Calculated properties

rev-vdW-DF2 run on BiSb3As4S4 [Cm] finished: cell volume = 602.6 Å³, number of formula units Z = 2
rVV10 run on rhombohedral perovskite CsGeCl3 finished: cell volume (hexagonal axes) = 456.3 Å³, number of atoms in the cell = 15, volume per atom = 30.42 Å³
SevenNet-l3i5 (machine-learned potential) run on FePt5 [P-3m1] finished: cell volume (Z = 1) = 89.07 Å³
r²SCAN+D4 run on WSI4 [I4] finished: cell volume = 453.8 Å³, number of formula units Z = 2
r²SCAN+rVV10 run on Pt2NiRu5 [I4/mmm] finished: cell volume (16 atoms) = 215.9 Å³, volume per atom = 13.50 Å³
PBE run on La4AuSbO4 [Cmmm] finished: cell volume = 447.0 Å³, number of atoms in the cell = 20
LDA run on Sr3Ga3Si2GeH3 [R3] finished: cell volume (hexagonal axes) = 632.1 Å³, number of atoms in the cell = 36
MACE-MPA-0 (machine-learned potential) run on ZrVCuAgGa4 [Pmm2] finished: cell volume = 132.1 Å³, number of atoms in the cell = 8
r2SCAN run on B-Nb2O5 [C2/c] finished: cell volume = 338.0 Å³, number of formula units Z = 4
PBEsol run on HfAg5 [P4/mmm] finished: cell volume (6 atoms) = 103.9 Å³
PBEsol run on PbCaTi2O6 [I-42m] finished: cell volume = 231.3 Å³, number of atoms in the cell = 20, volume per atom = 11.57 Å³
PET-OMat-S (machine-learned potential) run on ScP [P6_3/mmc] finished: cell volume = 77.69 Å³, number of atoms in the cell = 4
HSE06 run on Ni8Sn [I4/mmm] (remark: doubtful: it relaxed to a cell whose proportions differ from the given one's by over 8%) finished: cell volume = 216.7 Å³, number of atoms in the cell = 18, volume per atom = 12.04 Å³
LDA run on BaSi6 [Cmcm] finished: cell volume (28 atoms) = 541.5 Å³, volume per atom = 19.34 Å³
PET-MAD-S 1.6 (machine-learned potential) run on ScNbO4 [P-4m2] finished: cell volume (6 atoms) = 63.23 Å³, volume per atom = 10.54 Å³
PBE+D3(BJ) run on HfSn2S5Se [Cm] finished: cell volume (Z = 2) = 412.3 Å³
r2SCAN run on Ba2PdAg3 [Fmmm] finished: cell volume (48 atoms) = 1378 Å³
r2SCAN run on ZrCuAuSn [P6_3mc] finished: cell volume = 149.1 Å³, number of formula units Z = 2
PBEsol run on BePb3S4 [I-42m] finished: cell volume (Z = 2) = 448.3 Å³
r2SCAN run on Y3Cu2Ag [P4/mmm] finished: cell volume = 130.7 Å³, number of formula units Z = 1
SevenNet-0 (machine-learned potential) run on AuCuSn2 [Imm2] finished: cell volume (Z = 8) = 690.3 Å³, volume per atom = 21.57 Å³
PBE run on double perovskite Ba2NiWO6 finished: cell volume = 537.2 Å³, number of formula units Z = 4
r2SCAN run on YbNiGe2 [Immm] finished: cell volume (Z = 8) = 555.5 Å³, volume per atom = 17.36 Å³
MACE-MPA-0 (machine-learned potential) run on CO2 [P3_121] finished: cell volume = 66.44 Å³, number of formula units Z = 3, volume per atom = 7.382 Å³
r2SCAN run on TiTa2Fe8Al [P3m1] finished: cell volume (12 atoms) = 157.4 Å³
r²SCAN+rVV10 run on Cu16Cd8Sn7MoTe32 [I-42m] finished: cell volume = 3780 Å³, number of formula units Z = 2, volume per atom = 29.53 Å³
PBEsol run on In2AlN3 [Imm2] finished: cell volume = 163.2 Å³, number of atoms in the cell = 12
r²SCAN+D3(BJ) run on La2SbSe [P4/mmm] finished: cell volume = 126.0 Å³, number of formula units Z = 1, volume per atom = 31.49 Å³
r²SCAN+U+rVV10 run on RbMn2PuBr8 [P-3] finished: cell volume = 403.0 Å³, number of atoms in the cell = 12
optB88-vdW run on orthorhombic As2O5 finished: cell volume (28 atoms) = 351.4 Å³, volume per atom = 12.55 Å³
PBEsol run on BaSr2Cu6Al3 [C2/m] finished: cell volume = 507.3 Å³, number of formula units Z = 2, volume per atom = 21.14 Å³
SevenNet-0 (machine-learned potential) run on Tl3TeO3F3 [R3] (remark: doubtful: it relaxed to a cell whose proportions differ from the given one's by over 8%) finished: cell volume (hexagonal axes) = 594.2 Å³, number of atoms in the cell = 30